When ReO2 (Pbcn) is measured, the formation enthalpy is -449 kJ/mol (orthorhombic, 298 K).
Q: What does LDA give for ReO2 (Pbcn)?
A: The energy of formation is -1.88 eV/atom.

Q: What does r²SCAN give for SrCrNiAs2 (I-4m2)?
A: The energy of formation is -0.73 eV/atom.

Q: What does r2SCAN+rVV10 give for K2NaTlCl6 (P21/c)?
A: The energy of formation is -1.77 eV/atom.

Task: estimate the revTPSS result for Mo₂Ir₃Pt₃ (No. 6) (remark: doubtful: it includes the strain energy of another functional's geometry).
Answer: energy of formation -0.22 eV/atom

Q: What does PBEsol give for Co₃AgCu₄ (No. 10)?
A: The energy of formation is 0.22 eV/atom.

Q: What does r2SCAN+U give for MgZnMnO₄ (No. 74)?
A: The energy of formation is -2.21 eV/atom.

Q: What does r²SCAN give for NiRhPt (No. 107)?
A: The energy of formation is -0.05 eV/atom.

Task: estimate the vdW-DF3-opt1 result for Ge₂Sn₂SeTe₃ (No. 12) (remark: doubtful: it includes the strain energy of another functional's geometry).
Answer: energy of formation -0.22 eV/atom